Compound & Symmetry & Theory & Result \\
\hline
O3-NaScO$_2$ & R$\bar{3}$m, No. 166 & r²SCAN & unit-cell volume (hexagonal axes, Z = 3) 139.7 Å³ \\
Sc$_3$C & R$\bar{3}$c, No. 167 & r²SCAN & unit cell volume (hexagonal axes, 24 atoms) 462.2 Å³; volume per atom 19.26 Å³ \\
ZrWS$_4$ & P$\bar{6}$m2, No. 187 & PBE+D3(BJ) & volume of the unit cell (Z = 1) 116.1 Å³ \\
Li$_8$TeO$_3$ & Pm$\bar{3}$m, No. 221 & PBEsol & volume of the unit cell (Z = 1) 137.3 Å³ \\
Ni$_2$GaP & P2$_1$/c, No. 14 & r2SCAN+rVV10 & conventional cell volume 196.5 Å³; number of formula units Z 4; volume per atom 12.28 Å³ \\
Ge$_4$SeS$_3$ & P$\bar{1}$, No. 2 & r²SCAN & unit cell volume 365.1 Å³; number of atoms in the cell 16 \\
TiPdAl$_5$ & P4/mmm, No. 123 & r²SCAN & cell volume (7 atoms) 113.8 Å³ \\
AuAlS$_2$ & P2/c, No. 13 & r2SCAN+rVV10 & unit cell volume 148.4 Å³; number of atoms in the cell 8 \\
Zr3HfO8 & P-4m2 & MACE-MPA-0+D3(BJ) (machine-learned potential) & volume of the unit cell 137.0 Å³; number of atoms in the cell 12 \\
Cd3HgS2Se2 & R3m & PET-MAD-S 1.6 (machine-learned potential) & conventional cell volume (hexagonal axes) 654.6 Å³; number of formula units Z 3; volume per atom 27.27 Å³ \\
W3Co3Ge2Si & P-6 & MACE-MPA-0 (machine-learned potential) & conventional cell volume (9 atoms) 117.0 Å³ \\
SO$_2$Cl$_2$ & Fdd2, No. 43 & vdW-DF-cx & cell volume V 850.2 Å³; number of atoms in the cell 40; volume per atom 21.25 Å³ \\
L12 PtCu$_3$ & - & revPBE & unit-cell volume (4 atoms) 52.98 Å³; volume per atom 13.24 Å³ \\
Ni$_7$PdSe$_8$ & P$\bar{3}$m1, No. 164 & PBEsol & unit-cell volume 242.6 Å³; number of atoms in the cell 16 \\
Ba$_2$N & R$\bar{3}$m, No. 166 & PBE+D3(BJ) & unit-cell volume (hexagonal axes, 9 atoms) 302.7 Å³ \\
Co$_6$CuAu & P2/m, No. 10 & r²SCAN & cell volume V 95.25 Å³; number of atoms in the cell 8 \\